Simulation summary

According to PBEsol, Mn3SSe2 [No. 12] has a volume of the conventional unit cell (12 atoms) of 211.9 Å³.
At the EAM (force field) level, Al2MgTi5 [No. 65] shows a volume of the conventional unit cell (16 atoms) of 295.8 Å³.